First-principles data

With LDA, we obtain for D024 TiPd3 a volume of the conventional unit cell (16 atoms) of 225.3 Å³.